Simulation summary

PuOSe (space group P4/nmm, #129) by r²SCAN (remark: One compound that might be among its lowest competing phases, Pu3O3Se2 (structure by analogy, space group Pnma, with 32 atoms in its primitive cell), went uncalculated, so the energy above the hull may be too low) → energy above hull 0.0 meV/atom